Bi24NbSb7S48 in P1 by r²SCAN+rVV10 => density 6.01 g/cm³, energy above competing phases 58 meV/atom, cohesive energy 3.34 eV/atom
a-Fe<sub>0.45</sub>Co<sub>0.15</sub>Ta<sub>0.13</sub>B<sub>0.27</sub> by r²SCAN (remark: a learned potential made the glass) => density 9.370 g/cm³, mean coordination 11.91, mean bond length 2.475 Å, formation energy -0.044 eV/atom
orthorhombic MgSeO<sub>4</sub> in Pnma, #62 by r²SCAN => density 3.74 g/cm³, energy above competing phases -63 meV/atom, cohesive energy 4.15 eV/atom
monoclinic La<sub>4</sub>AsO<sub>2</sub> in C2/m, #12 by r²SCAN+rVV10 => density 6.46 g/cm³, cohesive energy 5.82 eV/atom, states at Fermi level 0.46 per eV per atom
monoclinic LaY<sub>7</sub>O<sub>12</sub> in C2/c, #15 by r²SCAN => density 5.16 g/cm³, energy above competing phases 13 meV/atom, cohesive energy 7.18 eV/atom
hexagonal Ti<sub>5</sub>Si<sub>3</sub> in P6<sub>3</sub>/mcm, #193 by r²SCAN => density 4.38 g/cm³, energy above competing phases -38 meV/atom, cohesive energy 5.47 eV/atom, states at Fermi level 0.49 per eV per atom; vs experiment: density 4.3 g/cm³
tetragonal FeGa<sub>3</sub> in P4<sub>2</sub>/mnm, #136 by r²SCAN => density 7.08 g/cm³, cohesive energy 3.40 eV/atom
orthorhombic HgTe in Pnnm, #58 by r²SCAN+rVV10 => density 8.23 g/cm³, cohesive energy 1.78 eV/atom; vs experiment: HgTe (F-43m): cohesive energy 1.6 eV per atom (298 K); HgTe (sphalerite, F-43m): density 8.0855 g/cm³ (298 K, X-ray density)
antifluorite Rb<sub>2</sub>O in Fm-3m, #225 by r²SCAN => density 4.040 g/cm³, mean distance to the nearest neighbour 2.922 Å, lattice constant a 6.749 Å, mean distance from the Rb site to its 4 nearest neighbours 2.922 Å; vs experiment: density 4 g/cm³, a = 6.742 Å (cubic)
D023 ZrAl<sub>3</sub> in I4/mmm, #139 by r²SCAN => density 4.15 g/cm³, energy above competing phases -70 meV/atom, cohesive energy 4.64 eV/atom, states at Fermi level 0.24 per eV per atom; vs experiment: density 4.1 g/cm³ (tetragonal)
orthorhombic MnFeGaO<sub>4</sub> in Imma, #74 by r²SCAN+U => density 5.37 g/cm³, energy above competing phases 78 meV/atom
non-crystalline Ge<sub>0.07</sub>As<sub>0.21</sub>Se<sub>0.72</sub> by a learned potential => density 4.144 g/cm³, number density 32.124 atoms/nm³, mean coordination 2.354
monoclinic Mn<sub>2</sub>V<sub>3</sub>O<sub>8</sub> in C2/m, #12 by r²SCAN+U => density 4.55 g/cm³, energy above competing phases 27 meV/atom
K2CuGaAs2 in P42/m, #84 by r²SCAN+rVV10 => density 3.73 g/cm³, energy above competing phases 59 meV/atom, cohesive energy 2.97 eV/atom
non-crystalline Ge<sub>0.31</sub>Te<sub>0.69</sub> by r²SCAN+rVV10 (remark: a learned potential made the glass) => density 5.40 g/cm³
NiWO4 in P2/c by r²SCAN => density 8.00 g/cm³, energy above competing phases -60 meV/atom